First-principles data

Calculations on SnV₂S₂Se₄ in C2/m with r2SCAN+D3(BJ) yield a conventional cell volume (Z = 2) of 370.4 Å³ and a volume per atom of 20.58 Å³. Calculations on NaInS in P4/nmm with r²SCAN yield a unit cell volume of 148.1 Å³ and a number of atoms in the cell of 6.